First-principles data

[DFT-r2SCAN] Ba3Rh4Sn4 (space group #217): real part of the dielectric function at 633 nm = 3.6, Im(ε) at 633 nm = 14
[DFT-r2SCAN] La5Sn (space group #12): real part of the dielectric function at 633 nm = -11, Im(ε) at 633 nm = 22
[DFT-r2SCAN] PdGa3 (space group #62): real part of the dielectric function at 633 nm = -12, Im(ε) at 633 nm = 34
[DFT-r2SCAN] Sc5ZrAu4 (space group P4/mmm): real part of the dielectric function at 633 nm = -4.2, Im(ε) at 633 nm = 9.0